Compound; Symmetry; Functional; Remark; Result
GaAlSb2S6; R3m; r²SCAN+D3(BJ); -; "volume of the conventional unit cell (hexagonal axes) 639.5 Å³; number of atoms in the cell 30"
Ba₂CrVS₆; No. 164; GGA-PBEsol; -; volume of the conventional unit cell (10 atoms) 210.1 Å³
Ca2Ir4InGe3; P-4m2; GGA-PBEsol; -; "volume of the conventional unit cell 184.4 Å³; number of formula units Z 1"
Hf₃VN₄; No. 187; r²SCAN+SOC; -; "volume of the conventional unit cell 87.02 Å³; number of formula units Z 1"
HfZn₂Sb; No. 119; r2SCAN meta-GGA; -; volume of the conventional unit cell (8 atoms) 145.6 Å³
BaMn₂PbGe; No. 63; HSE06 hybrid DFT; "not the ground state; doubtful"; volume of the conventional unit cell (20 atoms) 524.7 Å³
C₁₃H₁₆ClCuN₃O₃; No. 2; r²SCAN+rVV10; -; "volume of the conventional unit cell 683.8 Å³; number of formula units Z 2"
MgHfIrZn; No. 216; HSE06 hybrid DFT; -; volume of the conventional unit cell (16 atoms) 265.7 Å³
Sr₂AuBiO₆; No. 12; GGA-PBEsol; -; volume of the conventional unit cell (Z = 2) 299.8 Å³
Y4AlGaSi4; C2/m; DFT-LDA; -; "volume of the conventional unit cell 386.4 Å³; number of formula units Z 2"
CsRbCd2Bi2; P4mm; HISS+SOC; -; "volume of the conventional unit cell 229.1 Å³; number of formula units Z 1"
CoSi₂; No. 139; GGA-PBEsol; -; volume of the conventional unit cell (6 atoms) 70.21 Å³
CaUSi4; C2/c; SevenNet-0 (machine-learned potential); -; "volume of the conventional unit cell 919.6 Å³; number of atoms in the cell 48; volume per atom 19.16 Å³"
BaTa₅Ni₃; No. 57; r2SCAN meta-GGA; -; volume of the conventional unit cell (72 atoms) 1416 Å³
Li₂CuTeS₃I; No. 8; PET-MAD-S 1.6 (machine-learned potential); -; "volume of the conventional unit cell 379.7 Å³; number of formula units Z 2"
Ba₂Mg₃Pt₂; No. 12; GGA-PBEsol; -; volume of the conventional unit cell (Z = 2) 357.4 Å³